According to r2SCAN meta-GGA, orthorhombic Al6Ga5Y3 (space group Pmmn) has a DOS at the Fermi level of 0.20 per eV per atom. At the r2SCAN meta-GGA level, monoclinic V2MnSe4 (space group C2/m) shows a hydrostatic pressure coefficient of the energy gap of -8.5 meV/GPa, a calculated bandgap volume deformation potential αV of 0.55 eV, a calculated logarithmic volume derivative of the minimum direct bandgap of 0.42 eV, a logarithmic volume derivative of the magnetic moment of 0.35 and a bulk modulus under hydrostatic loading of 64.7 GPa. At the r2SCAN meta-GGA level, monoclinic Zn6Pt2Mn (space group C2/m) shows a net magnetization of 0.39 T and a DOS spin polarization at EF of 7 %. According to r2SCAN+rVV10 with HSE06 band edges, a cubic KMgF3(100)/orthorhombic AgCuS(010) stack has a valence-band offset (KMgF3 minus AgCuS) of -3.30 eV and a conduction-band offset (KMgF3 minus AgCuS) of 5.37 eV. At the r2SCAN meta-GGA level, orthorhombic ZnTeO4 (space group Cmmm) shows a ρ of 6.27 g/cm³ and a cohesive energy of the solid of 3.75 eV per atom. At the r2SCAN+rVV10 level, rhombohedral UH2Br (space group R-3m) shows an effective mass of conduction electrons within the a–b plane of 1.1 mₑ and an electron effective mass along the c axis of 8.1 mₑ. At the r2SCAN meta-GGA level, a Pt5Ga3/SiGe(110) Schottky contact shows a γ_int of -0.22 J m⁻². At the r2SCAN meta-GGA level, weberite-type TaDy3O7 (space group C222_1) (temp. 300 K) shows a median mean free path (MFP) of heat-conducting phonons of 23 nm, a thermal-conductivity-weighted median phonon group velocity of 2.6 km/s and a τ_median of heat-conducting phonons of 9.1 ps.